Au2 Rh1 Zn3 (space group P4/mmm)
functional: PBEsol
unit-cell volume: 87.41 Å³
number of atoms in the cell: 6
volume per atom: 14.57 Å³

Co1 Mn7 (space group Fm3̄m)
functional: PBEsol
unit-cell volume: 329.2 Å³
number of formula units Z: 4